Computed values

Within GGA-PBEsol, Ce4Tc7Ge6 [No. 229] is found to have a shear modulus of 45 GPa and a Young's modulus of 124 GPa. Within r²SCAN, BaMg5Pd2 [Immm] is found to have a shear modulus of 19.0 GPa, a Young's modulus of 49.4 GPa, a Poisson ratio of 0.30, a density of 4.10 g/cm³, a hydrostatic bulk modulus of 41.2 GPa and a universal anisotropy index of 0.30. Ag2TiF7 [No. 15] was studied in r²SCAN, where its shear modulus equals 23.9 GPa, its Young's modulus equals 61.9 GPa, its Poisson ratio equals 0.30, its density equals 5.13 g/cm³, its hydrostatic bulk modulus equals 41.7 GPa and its universal anisotropy index equals 1.6. Within r2SCAN+rVV10, SrRhBi2 [No. 63] is found to have a shear modulus of 23 GPa and a Young's modulus of 61 GPa. Within r²SCAN, Y3AuGe3 [C2/m] is found to have a shear modulus of 55.5 GPa, a Young's modulus of 138 GPa, a Poisson ratio of 0.25, a density of 7.41 g/cm³, a hydrostatic bulk modulus of 90.7 GPa and a universal anisotropy index of 0.19. Cd(XeF2)(BF4)2 [P21/c] was studied in r2SCAN+rVV10, where its shear modulus equals 12.9 GPa, its Young's modulus equals 33.2 GPa, its Poisson ratio equals 0.29, its density equals 3.97 g/cm³, its hydrostatic bulk modulus equals 24.5 GPa and its universal anisotropy index equals 1.2. HfV2H4 [No. 88] was studied in r²SCAN, where its shear modulus equals 75 GPa and its Young's modulus equals 197 GPa. MgPt7Bi2P2 [No. 139] was studied in r²SCAN, where its shear modulus equals 52.2 GPa, its Young's modulus equals 140 GPa, its Poisson ratio equals 0.34, its density equals 13.7 g/cm³, its hydrostatic bulk modulus equals 145 GPa and its universal anisotropy index equals 0.69.